Calculations on SnCSi<sub>22</sub> in Amm2 with AM05 yield a unit-cell volume (48 atoms) of 944.5 Å³ and a volume per atom of 19.68 Å³.
Calculations on NaTiHfTe<sub>4</sub> in Cm with r²SCAN yield a cell volume V of 436.1 Å³ and a number of atoms in the cell of 14.
With r²SCAN, we obtain for Ti<sub>7</sub>Ni<sub>6</sub> in R-3m a volume of the conventional unit cell (hexagonal axes, Z = 3) of 526.9 Å³.
With MACE-MPA-0 (machine-learned potential), we obtain for VSi in Cmmm a conventional cell volume (4 atoms) of 51.99 Å³ and a volume per atom of 13.00 Å³.
Calculations on TbOsB<sub>2</sub> in Pnma with GGA-PBE yield a cell volume V of 201.9 Å³, a number of atoms in the cell of 16 and a volume per atom of 12.62 Å³.
With r²SCAN, we obtain for wurtzite-stannite Cu<sub>2</sub>ZnSiS<sub>4</sub> a volume of the unit cell of 286.6 Å³ and a number of atoms in the cell of 16.
Calculations on ZrPtS4 in P2/m with rVV10 yield a unit cell volume of 126.8 Å³ and a number of formula units Z of 1.
Calculations on HfTi3N4 in Pmmm with GGA-PBEsol yield a unit-cell volume (8 atoms) of 79.17 Å³.
With r2SCAN+SOC, we obtain for KB<sub>3</sub>S<sub>5</sub> in P1 a volume of the conventional unit cell of 187.8 Å³ and a number of formula units Z of 1.
Calculations on B31 NiSi with LDA yield a conventional cell volume of 92.40 Å³, a number of formula units Z of 4 and a volume per atom of 11.55 Å³.
With LDA, we obtain for In<sub>4</sub>TeSe<sub>2</sub>S in R3m a volume of the unit cell (hexagonal axes, 24 atoms) of 692.3 Å³.
With r²SCAN, we obtain for BaAg<sub>2</sub>NbS<sub>4</sub> in I222 a volume of the conventional unit cell of 396.3 Å³ and a number of atoms in the cell of 16.
Calculations on ZnScMoS<sub>4</sub> in Imma with r²SCAN yield a conventional cell volume of 554.1 Å³, a number of formula units Z of 4 and a volume per atom of 19.79 Å³.
With GGA-PBE, we obtain for CuPt-ordered GaAlAs<sub>2</sub> a unit cell volume (hexagonal axes) of 283.5 Å³ and a number of formula units Z of 3.
With optPBE-vdW, we obtain for MnGa2 in P4/mmm a unit-cell volume of 48.67 Å³ and a number of atoms in the cell of 3.
With r²SCAN, we obtain for Sc2Co5InSi2 in P4/mbm a conventional cell volume of 276.4 Å³, a number of atoms in the cell of 20 and a volume per atom of 13.82 Å³.
With GGA-PBEsol, we obtain for HgScAu in P-62m a unit-cell volume (9 atoms) of 174.7 Å³.
With r2SCAN+U+rVV10, we obtain for CoSn<sub>2</sub>O<sub>6</sub> in P1 a unit cell volume (72 atoms) of 865.4 Å³ and a volume per atom of 12.02 Å³.
Calculations on Ba<sub>2</sub>F<sub>5</sub> in Ibam with PET-MAD-S 1.6 (machine-learned potential) yield a volume of the unit cell of 473.7 Å³, a number of atoms in the cell of 28 and a volume per atom of 16.92 Å³.
Calculations on LiBa<sub>2</sub>LaPb<sub>2</sub> in P-4m2 with r²SCAN yield a cell volume of 226.6 Å³ and a number of atoms in the cell of 6.
With r2SCAN+rVV10, we obtain for Na<sub>2</sub>Li<sub>2</sub>PtO<sub>4</sub> in Cm a unit-cell volume (18 atoms) of 208.8 Å³.
Calculations on KAuS2 in Cmcm with PET-OMat-S (machine-learned potential) yield a unit cell volume (16 atoms) of 524.9 Å³.
With GGA-PBEsol, we obtain for Ge<sub>5</sub>Si in Imm2 a unit cell volume (12 atoms) of 269.3 Å³.
With r²SCAN, we obtain for Lu5Sc5Ir8Si20 in Amm2 a volume of the conventional unit cell of 1276 Å³, a number of atoms in the cell of 76 and a volume per atom of 16.79 Å³.